Computed values

Compound  Symmetry  Case  Functional  Remark  Result
CsCrF₆  R3̄m, rhombohedral  -  r2SCAN+U  -  electric field gradient Vzz at Cs 1.82 ×10²¹ V/m²; EFG asymmetry parameter η at the Cs site 0.00; absolute value of eQV_zz/h at the cesium nucleus 0.151 MHz; highest Cs NQR frequency 0.032 MHz; electric field gradient Vzz at Cr -12.5 ×10²¹ V/m²; EFG asymmetry parameter η at the Cr site 0.00
Ba₂Sr₂Fe₄O₁₁  Cmmm, orthorhombic  at 300 kelvin  r2SCAN+U  metallic, and in good metals electrons carry most of the heat; the lattice part leaves out scattering by electrons, so may be too high  phonon thermal conductivity in the a direction inside one 100 nm grain 2.6 W/(m K); b-axis κph within one 100 nm crystallite 2.3 W/(m K); κL ∥ c (within one 100 nm grain) 3.7 W/(m K)
Ra(OH)Br  Pnma  -  r2SCAN shifted to the HSE06 gap  -  refractive index in the long-wavelength limit 1.75; clamped-ion dielectric permittivity ε(∞) 3.07; n(589 nm) 1.78; long-wavelength Δn 0.029; birefringence at a wavelength of 589 nm 0.033; Abbe's number 41
Li₄AlTcO₆  C2, monoclinic  -  DFT (r2SCAN)  -  average QTAIM atomic volume of Li 2.9 Å3; average QTAIM atomic volume of Al 3.1 Å3; average QTAIM atomic volume of Tc 9.5 Å3; average QTAIM atomic volume of O 13.2 Å3
In3GaAs4  Amm2  -  hybrid DFT (HSE06)  -  average distance between Ga and its 4 nearest neighbours 2.515 Å
Ca₃Ti₂O₇  I4/mmm, tetragonal  (100) surface, Ca₃Ti₂O₇-terminated, with Ca₃Ti₂O₇ beneath  DFT (r2SCAN)  -  occupied surface-state energy relative to the VBM 0.46 eV; half the trace of the surface stress tensor (tensile positive) 1.2 N/m
Fe2Co2Ge  R-3m  (0001) surface, ending in half a plane of Ge over Co  DFT (r2SCAN)  -  perpendicular relaxation of the outermost germanium atoms away from the slab's central plane -0.12 Å
ordered ZnSe₀.₅S₀.₅  R3m, rhombohedral  N substitutional on Se, in the growth regime where the defect forms most readily  r2SCAN with HSE06 band edges  -  formation energy ΔEf with the Fermi level at the center of the bandgap 1.46 eV
Ca(SH)₂  P3̄m1, trigonal  -  hybrid DFT (HSE06)  -  calculated smallest valence-to-conduction band separation at the same k-point 5.00 eV; calculated electronic band gap Eg with SOC included 4.51 eV
VTc (111) (Pm3̄m)/TlAlF₄ (001) (P4/mmm) interface  -  -  r2SCAN+rVV10  this method failed a lab check: work of separation  interfacial work of separation 0.94 J m⁻²
ScNiAu2  I-4m2  -  DFT (r2SCAN)  -  interband ε2 averaged over 800–2500 nm 15
Hf₃VFe₄  P4/mmm, tetragonal  -  DFT (r2SCAN)  -  perceptual lightness L* 76; colour parameter a* 0.00; b* value 2; C* (CIELAB color) 2
Na2CdPbO4  P2/m  Bi substituting for Pb, 1 in 4  DFT (r2SCAN)  -  unit-cell edge length a 5.790 Å; b 3.352 Å; c lattice constant 5.785 Å; avg. dopant–NN distance (6 neighbors) 2.258 Å; change in cell volume per atom 0.870 %
Na₄Zn₃V₃O₁₂Cl  R3c, rhombohedral  -  DFT (r2SCAN)  -  average volume per atom 15.2 Å³/atom
Co₅Ni₂In₁₁  P1, triclinic  double counting: fixed, bands: pbesol, kelvin: 600  PBEsol+DMFT at 600 K with a fixed double counting, paramagnetic  -  DMFT bandgap Eg in the PM phase 0.0 eV; DMFT mass enhancement 1.77; DMFT electronic specific heat coefficient per formula unit 79.9 mJ/(mol K²); maximum single-axis long-lived local moment of the paramagnetic phase from DMFT 0.72 μ_B; highest DMFT-calculated instantaneous local moment along the quantization axis 1.52 μ_B
ZrPtZn₂  F4̄3m, cubic  -  DFT (r2SCAN)  -  ε″ (interband, 0.5 eV) 1.2; ε″ (interband, 0.75 eV) 16; ε″ (interband, 1 eV) 23; ε″ (interband, 1.25 eV) 29; ε″ (interband, 1.5 eV) 35; ε″ (interband, 2 eV) 19
AgGaSeS  Pmm2, orthorhombic  1/1 superlattice  DFT (r2SCAN)  -  average volume per atom 23.1 Å³/atom
ordered Nb₀.₅Ta₀.₅SiC₂  P3m1, trigonal  uniaxial [112̄0] strain of -1.6%  BEEF-vdW  -  mean density of states in a window of roughly ±0.2 eV centred on EF 0.398 states/eV per atom; total energy per atom referenced to zero strain 3.362 meV/atom; uniaxial normal stress (compression negative) -5.305 GPa
Cs₂TlPb₂F₇  C2/m, monoclinic  -  r2SCAN with spin–orbit coupling  -  VB spin splitting 0.00 meV; linear-in-k valence-band spin-splitting parameter 0.00 eV Å; energy separation of the spin-split conduction bands 0.00 meV; conduction-band spin-splitting coefficient α 0.00 eV Å
monoclinic Cu₂GeS₃  -  Al substitutional on Ge, in the growth regime where the defect forms most readily  r2SCAN with HSE06 band edges  -  formation energy ΔEf with the Fermi level at the center of the bandgap 0.25 eV
monoclinic HfO₂  P2₁/c, monoclinic  complex of a N substitutional on O and a Li interstitial  hybrid DFT (HSE06)  -  pairing energy for EF = Ev + Eg/2 (positive if bound) 0.38 eV; pairing energy for neutral defects (positive if bound) 4.22 eV
Ba₂CuO₂F  R3̄m, rhombohedral  -  DFT (r2SCAN)  -  rms atomic displacement of barium per Cartesian direction at 0 K 0.042 Å; rms atomic displacement of copper per Cartesian direction at 0 K 0.052 Å; rms atomic displacement of oxygen per Cartesian direction at 0 K 0.065 Å; rms atomic displacement of fluorine per Cartesian direction at 0 K 0.081 Å
L21 Co₂VAl  -  -  DFT (r2SCAN)  -  unscreened plasma frequency 2.73 eV; root-mean-square Fermi velocity 3.46 ×10⁵ m/s; resistivity–mean free path product (ρλ) 23.2 ×10⁻¹⁶ Ω m²; spin polarization P of the electric current 100 %
Na₂LiO₉  Imm2, orthorhombic  -  SevenNet-0 (machine-learned potential)  doubtful: it relaxed to a cell whose proportions differ from the given one's by over 8%  average volume per atom 12.9 Å³/atom
Mg(IO₃)₂  P2₁, monoclinic  electrons as charge carriers  HSE06 with spin–orbit coupling  -  S at carrier concentration 1e+18 cm⁻³ and T = 900 K -751 μV K⁻¹; S at carrier concentration 1e+19 cm⁻³ and T = 900 K -552 μV K⁻¹; S at carrier concentration 1e+20 cm⁻³ and T = 900 K -354 μV K⁻¹; S at carrier concentration 1e+21 cm⁻³ and T = 900 K -161 μV K⁻¹
Ag₂CdGeSeTe₃  Cm, monoclinic  (010) surface, film 4.4 angstroms in thickness  DFT-PBEsol  -  CBM depth below vacuum 4.05 eV
SrGa₄Al₂  Immm, orthorhombic  -  DFT (r2SCAN)  -  unscreened plasma frequency 5.00 eV; root-mean-square Fermi velocity 8.14 ×10⁵ m/s; resistivity–mean free path product (ρλ) 17.9 ×10⁻¹⁶ Ω m²; ħω_p,min 2.64 eV; max. plasma freq. 5.96 eV; ρ0λ along the best axis 13.6 ×10⁻¹⁶ Ω m²
Np₅PS₄  I4/m, tetragonal  -  DFT (r2SCAN)  -  DOS at the Fermi level (SOC included) 0.61 per eV per atom
ZnSiAsP  I2₁2₁2₁, orthorhombic  -  DFT (r2SCAN)  signs depend on the cell's orientation  electro-optic tensor element r63 2.40 pm/V; electro-optic tensor element r41 2.39 pm/V; electro-optic tensor element r52 2.31 pm/V
TlAgThBr6  P-31c  -  r2SCAN+rVV10  -  average QTAIM atomic volume of Tl 32.5 Å3; average QTAIM atomic volume of Ag 20.1 Å3; average QTAIM atomic volume of Th 21.4 Å3; average QTAIM atomic volume of Br 40.2 Å3
Mg₁₃Rh(CN₂)₁₄  P3̄m1, trigonal  (0001) surface  DFT-PBEsol  -  γ_surf 1.97 J m⁻²
Ag₂PbSiF₈  P2/m, monoclinic  -  r2SCAN shifted to the HSE06 gap  -  n (λ = 589 nm, E at 23° to c) 1.63; refractive index nb at 589 nm 1.63; n (λ = 589 nm, E at 31° to a) 1.67